DFT results

When Y₂Cu₁₆Zn [R3m] is calculated with r2SCAN, the E above hull is 10 meV/atom, the cohesive energy Ec is 3.92 eV per atom, the electronic DOS g(EF) is 0.44 per eV per atom, the band value of the electronic specific heat coefficient is 19.8 mJ/(mol K²) and the density is 8.15 g/cc.
When La2Pt6SnSi [Pmmn] is calculated with r2SCAN, the E above hull is 57 meV/atom, the cohesive energy Ec is 6.01 eV per atom, the electronic DOS g(EF) is 0.53 per eV per atom, the band value of the electronic specific heat coefficient is 12.4 mJ/(mol K²), the density is 12.7 g/cc and the DFT+SOC formation energy is -0.986 eV per atom.
When Ta2Be17 (R-3m) is measured, the density is 5.05 g/cm³ (X-ray density). We ran r2SCAN on Ta₂Be₁₇ [R-3m] and found that its E above hull is 0.0 meV/atom, its cohesive energy Ec is 4.43 eV per atom, its electronic DOS g(EF) is 0.19 per eV per atom, its band value of the electronic specific heat coefficient is 8.4 mJ/(mol K²), its density is 5.14 g/cc and its DFT+SOC formation energy is -0.194 eV per atom.
We ran r2SCAN on CaYAgZn [P4mm] and found that its E above hull is 35 meV/atom, its cohesive energy Ec is 2.95 eV per atom, its electronic DOS g(EF) is 0.61 per eV per atom, its band value of the electronic specific heat coefficient is 5.80 mJ/(mol K²) and its density is 5.24 g/cc.